Ba5Mg4In4 in I4/m was studied in r2SCAN, where its volume per atom equals 35.5 Å^3/atom.

Within HSE06, Zn2AlNSe2 in Cmc21 is found to have a volume per atom of 18.0 Å^3/atom.

Na2Li2TiS2O2 in C2/m (at 16 GPa) was studied in r2SCAN, where its volume per atom equals 11.5 Å^3/atom.

V2IrC in No. 194 was studied in r2SCAN, where its volume per atom equals 11.4 Å^3/atom.

MgTaPt2 in No. 25 was studied in r²SCAN-L, where its volume per atom equals 16.3 Å^3/atom.

Within BEEF-vdW, Zr4C2PSe in No. 187 is found to have a volume per atom of 16.2 Å^3/atom.

Within r2SCAN, a disordered solid solution of Sc0.5Mn0.5S in No. 225 is found to have a volume per atom of 17.5 Å^3/atom.

Within r2SCAN, Ba3Sc2ZrO9 in No. 164 ((11-20)-plane biaxial strain: +1.5%) is found to have a volume per atom of 15.0 Å^3/atom.